Calculated properties

crystal  symmetry  system  method  remark  result
CaAgBi  P6$_3$mc, #186  Vac$_{Ca}$, at the chemical potential limit most favorable to the defect  r2SCAN+rVV10 with HSE06 band edges  -  formation energy with Fermi level at valence band top (charge 0) 0.06 eV; formation energy with Fermi level at valence band top (charge -1) 0.07 eV; formation energy with Fermi level at valence band top (charge -2) 0.09 eV
Cs$_3$Tb$_2$DyS$_6$  C2/m, #12  Tb$_{Cs}$, 4g position, fractional coordinates 0, 0.33, 0, growth environment where the defect forms most readily  r2SCAN+rVV10 with HSE06 band edges  further charges may be stable  formation energy with Fermi level at valence band top (charge +2) -2.25 eV; formation energy with Fermi level at valence band top (charge +1) 0.12 eV